AMSET (on r2SCAN's bands) run on MgGeAs2 in I-42d, No. 122, light: sun, lifetime: 1, gap: HSE06, bands: semilocal finished: electron mobility in the cell = 2224.7 cm2/V·s, hole mobility in the cell = 386.6 cm2/V·s